First-principles data

r²SCAN predicts that orthorhombic KNbSiO5 (space group Imm2) has a unit cell volume of 908.8 Å³, a number of atoms in the cell of 64 and a volume per atom of 14.20 Å³.